NaAgPdSe₂ [C2/m, No. 12] by r2SCAN+rVV10 -> cell volume V (20 atoms) 455.8 Å³
211 MAX phase Ti₂AlC by LDA -> cell volume V (Z = 2) 106.7 Å³
BaCrO4 [Pnma] by optB86b-vdW -> cell volume V (Z = 4) 365.3 Å³, volume per atom 15.22 Å³
LiZnF₃ [Pm3̄m, No. 221] by GGA-PBEsol -> cell volume V 62.43 Å³, number of formula units Z 1
WMoN2 [Pmm2] by GGA-PBE -> cell volume V 41.08 Å³, number of formula units Z 1
La₂MgGa₂ [P4/mbm, No. 127] by r²SCAN -> cell volume V 270.9 Å³, number of formula units Z 2, volume per atom 27.09 Å³
Y7Ni2TeSe [Imm2] by r²SCAN -> cell volume V 564.0 Å³, number of formula units Z 2, volume per atom 25.64 Å³
Ru2Ge [Pnma] by r²SCAN -> cell volume V (Z = 4) 165.0 Å³
FeCoSi [Pnma, No. 62] by GGA-PBEsol -> cell volume V 124.0 Å³, number of formula units Z 4
LaYAl₂ [Amm2, No. 38] by r²SCAN -> cell volume V (Z = 2) 223.3 Å³, volume per atom 27.91 Å³
Ba₂TaO₃N [Cmme, No. 67] by r²SCAN -> cell volume V 456.4 Å³, number of atoms in the cell 28
GdFe5P3 [Pnma] by r²SCAN -> cell volume V 484.2 Å³, number of formula units Z 4, volume per atom 13.45 Å³
Sr2Mg2Ag4Al3In [Cm] by HSE -> cell volume V 562.0 Å³, number of formula units Z 2, volume per atom 23.42 Å³
Al₂B₄N₅Sb [Cm, No. 8] by rVV10 -> cell volume V 347.8 Å³, number of formula units Z 2
Cs₂KRbPt₂C₄ [Cm, No. 8] by PET-OMat-S (machine-learned potential) -> cell volume V 563.8 Å³, number of formula units Z 2
ZrMoN₂ [P6̄, No. 174] by GGA-PBEsol -> cell volume V (Z = 3) 137.3 Å³
fcc lanthanum by r2SCAN+D3(BJ) -> cell volume V 141.7 Å³, number of atoms in the cell 4
rutile-type calcium bromide by SevenNet-l3i5 (machine-learned potential) -> cell volume V (6 atoms) 207.4 Å³, volume per atom 34.56 Å³
HfAuAl [R3m, No. 160] by r²SCAN -> cell volume V (hexagonal axes) 1035 Å³, number of atoms in the cell 54
Zr₄CN₃ [C2/m, No. 12] by r²SCAN -> cell volume V 197.1 Å³, number of atoms in the cell 16
CsOH [Pnna] by HSE -> cell volume V 521.0 Å³, number of formula units Z 8
Cd2GaTaBi4 [Pmm2] by GGA-PBEsol -> cell volume V (Z = 1) 275.6 Å³, volume per atom 34.45 Å³
LaPb₂NbO₆ [Amm2, No. 38] by SevenNet-0+D3(BJ) (machine-learned potential) -> cell volume V 357.0 Å³, number of atoms in the cell 20
Rb4LiSiO4 [I-4] by GGA-PBE -> cell volume V 767.8 Å³, number of formula units Z 2, volume per atom 38.39 Å³